crystal	space group	method	electrons per atom (filled shells, Pd 4d)	band centre from the Fermi level (filled shells, Pd 4d) [eV]	electrons per atom (filled shells, Ge 4s)	band centre from the Fermi level (filled shells, Ge 4s) [eV]	electrons per atom (filled shells, Ge 4p)	band centre from the Fermi level (filled shells, Ge 4p) [eV]
Ca2Pd4Ge3	Cmce	DFT-r2SCAN	9.4	-3.51	1.5	-8.85	3.1	-3.40